- KLi2I3 (space group P-4m2): r2SCAN+rVV10 V_zz at the K nucleus -0.105 ×10²¹ V/m², EFG asymmetry parameter η at the K site 0.00, magnitude of e²qQ/h at the K site 0.153 MHz, highest nuclear quadrupole resonance frequency of potassium 0.077 MHz, V_zz at the Li nucleus -0.011 ×10²¹ V/m², EFG asymmetry parameter η at the Li site 0.71
- PdBaF6 (space group R-3): r²SCAN energy separation between the two highest valence bands 0.05 eV
- CaCu5-type Cu5Y, (21-30) face: r²SCAN surface formation energy 1.60 J m⁻²
- Ti5InGa4 (space group P4/mmm): r²SCAN avg. Im ε_inter for λ from 800 to 2500 nm 23
- Ga2Pd4CrSc (space group P4/mmm): r²SCAN formation energy -0.65 eV per atom
- Sr2CsIO6 (space group R3): HSE06 computed electronic band gap 4.29 eV
- Bi2SnSc6Te3 (space group C2/m): r2SCAN+rVV10 Sc 3d PDOS per atom integrated over occupied states 1.9, normalized first moment of the occupied Sc 3d projected density of states about E_F -2.61 eV, Sn 5s PDOS per atom integrated over occupied states 1.5, normalized first moment of the occupied Sn 5s projected density of states about E_F -7.76 eV, Sn 5p PDOS per atom integrated over occupied states 3.4, normalized first moment of the occupied Sn 5p projected density of states about E_F -2.12 eV
- PbCo2Mn (space group Fm-3m): r²SCAN formation energy 0.18 eV per atom